Computed values

Task: estimate the DFT-HSE06 result for a Fe-for-Si substitution in SiSeS (Cmmm).
Answer: charge-state transition level (−/0) referenced to the VBM 0.70 eV, charge-state transition level (−/0) under the CBM 2.34 eV, charge-state transition level (2−/−) referenced to the VBM 2.72 eV and charge-state transition level (2−/−) under the CBM 0.32 eV

Q: What does TM give for the (001) surface of AgAl (Pmmn) (9.4 Å film) (remark: doubtful)?
A: The electronic density of states near the Fermi level (within about 0.2 eV) is 0.442 states/eV per atom.

Task: estimate the DFT-PBEsol result for MoNb3C4 (I4/mmm) (in the Zr3MoC4 lattice).
Answer: B_0 207 GPa

Task: estimate the r2SCAN+rVV10 result for Ta2Te2Se (C2/m).
Answer: reflectivity at 450 nm 39 %, reflectivity at 550 nm 39 %, reflectivity at 633 nm 37 % and reflectivity at 650 nm 36 %

Task: estimate the DFT-r2SCAN result for Y3HfAl8 (R3m).
Answer: reflectivity at 450 nm 58 %, reflectivity at 550 nm 63 %, reflectivity at 633 nm 61 % and reflectivity at 650 nm 60 %

Q: What does DFT-r2SCAN give for RhRb2O4 (C2/m)?
A: The electron band mass is 22.00 m_e.

Task: estimate the rev-vdW-DF2 result for MoW2Se6 (P-6m2) (under 1 GPa).
Answer: m_h* (harmonic average over directions) 0.958 m_e

Q: What does DFT-r2SCAN give for Au4Zr (I4/m)?
A: The lightness (L*) is 78, the redness (a*) is 4, the CIELAB yellow-blue coordinate b* is 1 and the CIELAB chroma is 5.

Q: What does r2SCAN+rVV10 give for amorphous ZrNbHfOx (Zr:Nb:Hf = 38:33:29) (remark: a learned potential made the glass)?
A: The minimum thermal conductivity at 300 K (Cahill-Pohl model) is 0.95 W/(m K), the glass-limit thermal conductivity from Cahill's formula for T ≫ Θ_D is 1.1 W/(m K), the longitudinal sound velocity is 5.07 km s⁻¹ and the transverse acoustic velocity is 2.71 km s⁻¹.

Q: What does r2SCAN with HSE06 band edges give for a Fe interstitial in polar orthorhombic ZrO2 (remark: further charges may be stable)?
A: The ZPL (e⁻ capture at q = +3) is 3.35 eV, the lattice reorganization energy λ (e⁻ capture, initial q = +3) is 0.84 eV, the mean energy of the phonons coupled to electron capture by a center of charge +3 is 70 meV, the lower-bound Huang-Rhys factor for capture of an electron by the defect with charge +3 is 12.0 and the PL band maximum ħω_max for radiative capture of a CBM electron in charge state +3 is 2.52 eV.

Q: What does r2SCAN+U give for V2Cu2BaO8 (I-42d)?
A: The E_hull is 0.0 meV per atom and the ρ is 4.92 g cm⁻³.

Q: What does DFT-r2SCAN give for SnCoLa2Ca (P4/mmm)?
A: The average volume of calcium atoms by Bader partitioning is 15.5 Å3, the average volume of lanthanum atoms by Bader partitioning is 26.4 Å3, the average volume of cobalt atoms by Bader partitioning is 22.1 Å3 and the average volume of tin atoms by Bader partitioning is 53.3 Å3.

Q: What does DFT-r2SCAN give for CuPd2CoGe2 (C2/m)?
A: The total magnetic moment per atom is 0.00 μ_B/atom.

Task: estimate the RS-DDH result for CuKH2 (C2/m) (+1% [001] uniaxial strain).
Answer: computed direct band gap 3.261 eV

Task: estimate the DFT-r2SCAN result for a neutral vacant O site (next to 2 Sn) in Sn3CaBa4O12 (Im-3m) (40-atom simulation cell).
Answer: electronic density of states near the Fermi level (within about 0.4 eV) 0.635 states/eV per atom

Q: What does r2SCAN+rVV10 with HSE06 band edges give for ilmenite-type calcium stannate (10-14) with a Ru2Si(001) overlayer (remark: this method failed a lab check: a barrier's change between two metals on one substrate)?
A: The Φ_Bn is 0.75 eV and the Φ_Bp is 4.06 eV.